When antiperovskite Sc₃AlC is calculated with r2SCAN, the unit cell volume is 91.71 Å³, the number of atoms in the cell is 5 and the volume per atom is 18.34 Å³. We ran r²SCAN+U+rVV10 on YCrF₆ (C2/m, No. 12) and found that its unit cell volume is 203.4 Å³ and its number of atoms in the cell is 16. When RaCd₂P₂ (P3̄m1, No. 164) is calculated with r²SCAN+rVV10, the volume of the unit cell is 131.9 Å³, the number of atoms in the cell is 5 and the volume per atom is 26.39 Å³. When Fe₂PdMn₃Ni₉ (Imm2, No. 44) is calculated with PBEsol, the cell volume V (30 atoms) is 336.9 Å³ and the volume per atom is 11.23 Å³. We ran HSE06 on CsNa2InCl6 (R3) and found that its conventional cell volume (hexagonal axes, 30 atoms) is 888.9 Å³. We ran rVV10 on GeCr2SiS6 (R3) (remark: not the ground state) and found that its cell volume (hexagonal axes) is 587.7 Å³ and its number of formula units Z is 3. When Mg₄RuAg₃ (P4/mmm, No. 123) is calculated with revTPSS, the volume of the conventional unit cell is 136.4 Å³ and the number of atoms in the cell is 8. When RuRh₃ (Pm3̄m, No. 221) is calculated with PET-OMAD-S (machine-learned potential), the cell volume V is 53.74 Å³ and the number of atoms in the cell is 4.